{"formula": "SrMgCu2Zn", "sg": "Imm2", "xc": "r2SCAN", "unscreened Drude plasma frequency ħω_p [eV]": 5.60, "smallest principal Drude plasma energy ħω_p [eV]": 5.54, "lowest plasmon excitation energy [eV]": 10.76, "localised surface plasmon Q factor (−ε1/ε2) for 633 nm light": 1.4, "total solar absorptance of an opaque surface [%]": 24, "visible transmittance T_vis at a film thickness of 10 nm [%]": 40}
{"formula": "BaNi2Si2", "sg": "Cmcm", "xc": "r2SCAN", "unscreened Drude plasma frequency ħω_p [eV]": 3.21, "smallest principal Drude plasma energy ħω_p [eV]": 2.92, "lowest plasmon excitation energy [eV]": 11.52, "localised surface plasmon Q factor (−ε1/ε2) for 633 nm light": 0.12, "total solar absorptance of an opaque surface [%]": 51, "visible transmittance T_vis at a film thickness of 10 nm [%]": 36}
{"formula": "PdCu5Ge2", "sg": "Pbam", "xc": "r2SCAN", "unscreened Drude plasma frequency ħω_p [eV]": 6.74, "smallest principal Drude plasma energy ħω_p [eV]": 6.41, "lowest plasmon excitation energy [eV]": 16.65, "localised surface plasmon Q factor (−ε1/ε2) for 633 nm light": 1.6, "total solar absorptance of an opaque surface [%]": 25, "visible transmittance T_vis at a film thickness of 10 nm [%]": 42}
{"formula": "YNi₂Ge", "sg": "R3̄m, #166", "xc": "r2SCAN", "unscreened Drude plasma frequency ħω_p [eV]": 5.67, "smallest principal Drude plasma energy ħω_p [eV]": 4.14, "lowest plasmon excitation energy [eV]": 14.37, "localised surface plasmon Q factor (−ε1/ε2) for 633 nm light": 0.47, "total solar absorptance of an opaque surface [%]": 38, "visible transmittance T_vis at a film thickness of 10 nm [%]": 37}
{"formula": "Au₃InSn", "sg": "P2₁/m, #11", "xc": "r2SCAN", "unscreened Drude plasma frequency ħω_p [eV]": 6.17, "smallest principal Drude plasma energy ħω_p [eV]": 6.04, "lowest plasmon excitation energy [eV]": 11.17, "localised surface plasmon Q factor (−ε1/ε2) for 633 nm light": 0.96, "total solar absorptance of an opaque surface [%]": 24, "visible transmittance T_vis at a film thickness of 10 nm [%]": 22}
{"formula": "Ca₃IrAg", "sg": "Fmmm, #69", "xc": "r2SCAN", "unscreened Drude plasma frequency ħω_p [eV]": 3.47, "smallest principal Drude plasma energy ħω_p [eV]": 2.93, "lowest plasmon excitation energy [eV]": 9.20, "localised surface plasmon Q factor (−ε1/ε2) for 633 nm light": 0.47, "total solar absorptance of an opaque surface [%]": 42, "visible transmittance T_vis at a film thickness of 10 nm [%]": 40}
{"formula": "Cr₂MnSnN", "sg": "P4/mmm, #123", "xc": "r2SCAN", "unscreened Drude plasma frequency ħω_p [eV]": 2.30, "lowest plasmon excitation energy [eV]": 14.87, "localised surface plasmon Q factor (−ε1/ε2) for 633 nm light": 0.01, "total solar absorptance of an opaque surface [%]": 46, "visible transmittance T_vis at a film thickness of 10 nm [%]": 30, "interband ε2 averaged over 800–2500 nm": 38}
{"formula": "SrLa₂Au", "sg": "P4mm, #99", "xc": "r2SCAN", "unscreened Drude plasma frequency ħω_p [eV]": 2.99, "smallest principal Drude plasma energy ħω_p [eV]": 2.35, "lowest plasmon excitation energy [eV]": 9.82, "localised surface plasmon Q factor (−ε1/ε2) for 633 nm light": 0.58, "total solar absorptance of an opaque surface [%]": 38, "visible transmittance T_vis at a film thickness of 10 nm [%]": 31}
{"formula": "Hf₄ZrN₄", "sg": "I4/m, #87", "xc": "r2SCAN", "unscreened Drude plasma frequency ħω_p [eV]": 4.55, "smallest principal Drude plasma energy ħω_p [eV]": 4.09, "lowest plasmon excitation energy [eV]": 18.89, "localised surface plasmon Q factor (−ε1/ε2) for 633 nm light": 0.16, "total solar absorptance of an opaque surface [%]": 37, "visible transmittance T_vis at a film thickness of 10 nm [%]": 24}
{"formula": "Zr₂RhPt₃Si₄", "sg": "P4̄m2, #115", "xc": "r2SCAN", "unscreened Drude plasma frequency ħω_p [eV]": 2.57, "smallest principal Drude plasma energy ħω_p [eV]": 2.03, "lowest plasmon excitation energy [eV]": 20.41, "total solar absorptance of an opaque surface [%]": 48, "visible transmittance T_vis at a film thickness of 10 nm [%]": 20, "hyperbolic bandwidth [eV]": 0.00}
{"formula": "Y₂Ir₂Si", "sg": "C2/c, #15", "xc": "r2SCAN", "unscreened Drude plasma frequency ħω_p [eV]": 2.83, "smallest principal Drude plasma energy ħω_p [eV]": 2.22, "lowest plasmon excitation energy [eV]": 15.43, "total solar absorptance of an opaque surface [%]": 48, "visible transmittance T_vis at a film thickness of 10 nm [%]": 35, "hyperbolic bandwidth [eV]": 0.00}
{"formula": "Ca₂MgNi₄Sb₃", "sg": "P4̄m2, #115", "xc": "r2SCAN", "unscreened Drude plasma frequency ħω_p [eV]": 4.00, "smallest principal Drude plasma energy ħω_p [eV]": 3.73, "lowest plasmon excitation energy [eV]": 14.70, "localised surface plasmon Q factor (−ε1/ε2) for 633 nm light": 0.36, "total solar absorptance of an opaque surface [%]": 45, "visible transmittance T_vis at a film thickness of 10 nm [%]": 43}
{"formula": "NdCoGe", "sg": "P4/nmm, #129", "xc": "r2SCAN", "unscreened Drude plasma frequency ħω_p [eV]": 1.88, "lowest plasmon excitation energy [eV]": 14.89, "total solar absorptance of an opaque surface [%]": 52, "visible transmittance T_vis at a film thickness of 10 nm [%]": 34, "interband ε2 averaged over 800–2500 nm": 27}
{"formula": "Y₃GeS₂", "sg": "P3̄m1, #164", "xc": "r2SCAN", "unscreened Drude plasma frequency ħω_p [eV]": 3.82, "smallest principal Drude plasma energy ħω_p [eV]": 3.57, "lowest plasmon excitation energy [eV]": 16.84, "total solar absorptance of an opaque surface [%]": 59, "visible transmittance T_vis at a film thickness of 10 nm [%]": 47, "hyperbolic bandwidth [eV]": 0.00}
{"formula": "TiPd2Al3", "sg": "P4/mmm", "xc": "r2SCAN", "unscreened Drude plasma frequency ħω_p [eV]": 4.45, "smallest principal Drude plasma energy ħω_p [eV]": 4.27, "lowest plasmon excitation energy [eV]": 17.76, "localised surface plasmon Q factor (−ε1/ε2) for 633 nm light": 0.32, "total solar absorptance of an opaque surface [%]": 40, "visible transmittance T_vis at a film thickness of 10 nm [%]": 30}
{"formula": "Ta₂NbB₂", "sg": "P4/mbm, #127", "xc": "r2SCAN", "unscreened Drude plasma frequency ħω_p [eV]": 4.77, "smallest principal Drude plasma energy ħω_p [eV]": 4.37, "lowest plasmon excitation energy [eV]": 22.93, "total solar absorptance of an opaque surface [%]": 43, "visible transmittance T_vis at a film thickness of 10 nm [%]": 21, "hyperbolic bandwidth [eV]": 0.00}
{"formula": "LaNi₂Zn", "sg": "Pmmn, #59", "xc": "r2SCAN", "unscreened Drude plasma frequency ħω_p [eV]": 3.75, "smallest principal Drude plasma energy ħω_p [eV]": 2.19, "lowest plasmon excitation energy [eV]": 12.11, "localised surface plasmon Q factor (−ε1/ε2) for 633 nm light": 0.12, "total solar absorptance of an opaque surface [%]": 38, "visible transmittance T_vis at a film thickness of 10 nm [%]": 24}
{"formula": "Ce₂PuO₄Te", "sg": "P4/mmm, #123", "xc": "r2SCAN+U", "unscreened Drude plasma frequency ħω_p [eV]": 0.39, "lowest plasmon excitation energy [eV]": 0.57, "optical transparency window width ΔE above the plasmon [eV]": 1.54, "total solar absorptance of an opaque surface [%]": 78, "visible transmittance T_vis at a film thickness of 10 nm [%]": 72, "interband ε2 averaged over 800–2500 nm": 0.35}
{"formula": "Ba₄Pd₃Ga", "sg": "Pmm2, #25", "xc": "r2SCAN", "unscreened Drude plasma frequency ħω_p [eV]": 2.52, "smallest principal Drude plasma energy ħω_p [eV]": 1.48, "lowest plasmon excitation energy [eV]": 6.23, "total solar absorptance of an opaque surface [%]": 51, "visible transmittance T_vis at a film thickness of 10 nm [%]": 39, "hyperbolic bandwidth [eV]": 0.00}
{"formula": "Ti4C2S", "sg": "Cmcm", "xc": "r2SCAN", "unscreened Drude plasma frequency ħω_p [eV]": 2.74, "smallest principal Drude plasma energy ħω_p [eV]": 2.23, "lowest plasmon excitation energy [eV]": 21.10, "localised surface plasmon Q factor (−ε1/ε2) for 633 nm light": 0.01, "total solar absorptance of an opaque surface [%]": 45, "visible transmittance T_vis at a film thickness of 10 nm [%]": 29}
{"formula": "La3Ag4Au4", "sg": "Immm", "xc": "r2SCAN", "unscreened Drude plasma frequency ħω_p [eV]": 3.82, "smallest principal Drude plasma energy ħω_p [eV]": 3.36, "lowest plasmon excitation energy [eV]": 10.68, "localised surface plasmon Q factor (−ε1/ε2) for 633 nm light": 0.70, "total solar absorptance of an opaque surface [%]": 37, "visible transmittance T_vis at a film thickness of 10 nm [%]": 42}
{"formula": "TiVFe4", "sg": "F-43m", "xc": "r2SCAN", "unscreened Drude plasma frequency ħω_p [eV]": 3.49, "lowest plasmon excitation energy [eV]": 9.54, "localised surface plasmon Q factor (−ε1/ε2) for 633 nm light": 0.19, "total solar absorptance of an opaque surface [%]": 38, "visible transmittance T_vis at a film thickness of 10 nm [%]": 19, "interband ε2 averaged over 800–2500 nm": 47}
{"formula": "CaLa6In5", "sg": "Immm", "xc": "r2SCAN", "unscreened Drude plasma frequency ħω_p [eV]": 1.93, "smallest principal Drude plasma energy ħω_p [eV]": 1.77, "lowest plasmon excitation energy [eV]": 11.31, "localised surface plasmon Q factor (−ε1/ε2) for 633 nm light": 0.15, "total solar absorptance of an opaque surface [%]": 41, "visible transmittance T_vis at a film thickness of 10 nm [%]": 25}
{"formula": "LaCeRu₂Sn₂", "sg": "Cm, #8", "xc": "r2SCAN", "unscreened Drude plasma frequency ħω_p [eV]": 2.22, "smallest principal Drude plasma energy ħω_p [eV]": 1.39, "lowest plasmon excitation energy [eV]": 13.48, "total solar absorptance of an opaque surface [%]": 49, "visible transmittance T_vis at a film thickness of 10 nm [%]": 25, "hyperbolic bandwidth [eV]": 0.00}
{"formula": "Sc₂Pd₄Sn₃", "sg": "P3̄m1, #164", "xc": "r2SCAN", "unscreened Drude plasma frequency ħω_p [eV]": 3.65, "smallest principal Drude plasma energy ħω_p [eV]": 3.24, "lowest plasmon excitation energy [eV]": 13.14, "localised surface plasmon Q factor (−ε1/ε2) for 633 nm light": 0.18, "total solar absorptance of an opaque surface [%]": 42, "visible transmittance T_vis at a film thickness of 10 nm [%]": 35}
{"formula": "protactinium mononitride", "sg": "Fm3̄m, #225", "xc": "r2SCAN", "unscreened Drude plasma frequency ħω_p [eV]": 4.61, "lowest plasmon excitation energy [eV]": 13.90, "localised surface plasmon Q factor (−ε1/ε2) for 633 nm light": 0.47, "total solar absorptance of an opaque surface [%]": 48, "visible transmittance T_vis at a film thickness of 10 nm [%]": 44, "interband ε2 averaged over 800–2500 nm": 16}
{"formula": "Ca₃TaNb₃N₈", "sg": "R3̄m, #166", "xc": "r2SCAN", "unscreened Drude plasma frequency ħω_p [eV]": 3.50, "smallest principal Drude plasma energy ħω_p [eV]": 2.69, "lowest plasmon excitation energy [eV]": 1.38, "optical transparency window width ΔE above the plasmon [eV]": 0.54, "total solar absorptance of an opaque surface [%]": 64, "visible transmittance T_vis at a film thickness of 10 nm [%]": 59}
{"formula": "Ba₄Sb₂N", "sg": "I4/mmm, #139", "xc": "r2SCAN+rVV10", "unscreened Drude plasma frequency ħω_p [eV]": 2.33, "smallest principal Drude plasma energy ħω_p [eV]": 0.70, "lowest plasmon excitation energy [eV]": 1.12, "optical transparency window width ΔE above the plasmon [eV]": 0.50, "total solar absorptance of an opaque surface [%]": 70, "visible transmittance T_vis at a film thickness of 10 nm [%]": 50}
{"formula": "La₅Si₃C", "sg": "P6₃/mcm, #193", "xc": "r2SCAN", "unscreened Drude plasma frequency ħω_p [eV]": 1.48, "smallest principal Drude plasma energy ħω_p [eV]": 1.08, "lowest plasmon excitation energy [eV]": 12.77, "total solar absorptance of an opaque surface [%]": 53, "visible transmittance T_vis at a film thickness of 10 nm [%]": 27, "hyperbolic bandwidth [eV]": 0.00}
{"formula": "YRuRh", "sg": "Imma", "xc": "r2SCAN", "unscreened Drude plasma frequency ħω_p [eV]": 4.38, "smallest principal Drude plasma energy ħω_p [eV]": 3.39, "lowest plasmon excitation energy [eV]": 10.59, "localised surface plasmon Q factor (−ε1/ε2) for 633 nm light": 0.35, "total solar absorptance of an opaque surface [%]": 34, "visible transmittance T_vis at a film thickness of 10 nm [%]": 15}
{"formula": "CaAuSn2", "sg": "Cmcm", "xc": "r2SCAN", "unscreened Drude plasma frequency ħω_p [eV]": 4.66, "smallest principal Drude plasma energy ħω_p [eV]": 3.89, "lowest plasmon excitation energy [eV]": 12.07, "total solar absorptance of an opaque surface [%]": 40, "visible transmittance T_vis at a film thickness of 10 nm [%]": 22, "hyperbolic bandwidth [eV]": 0.00}
{"formula": "PdPt₅P", "sg": "P4/mmm, #123", "xc": "r2SCAN", "unscreened Drude plasma frequency ħω_p [eV]": 5.44, "smallest principal Drude plasma energy ħω_p [eV]": 4.44, "lowest plasmon excitation energy [eV]": 23.45, "localised surface plasmon Q factor (−ε1/ε2) for 633 nm light": 0.36, "total solar absorptance of an opaque surface [%]": 34, "visible transmittance T_vis at a film thickness of 10 nm [%]": 23}